In the lab, Pd4Te (primitive cubic) shows a density of 11.4 g/cm³ (pycnometry). r²SCAN predicts that Pd4Te in Fdd2 has a shear modulus G of 21.6 GPa, a Young's modulus of elasticity of 61.7 GPa, a Poisson coefficient of 0.42, a theoretical density of 11.1 g/cc, a bulk modulus −V(∂P/∂V) of 132 GPa and a universal anisotropy index A^U of 0.66.